V2Ba3O7 (space group I4/mmm) / PBEsol+DMFT / long-time d-shell moment in the paramagnet (maximum over sites): 0.572 Bohr magnetons / largest instantaneous d-shell magnetic moment: 1.595 Bohr magnetons / quasiparticle mass renormalization: 1.836
SnMn2CeO6 (space group R3) / r2SCAN+U / formation energy relative to the convex hull: 78 meV/atom / density: 6.01 g cm⁻³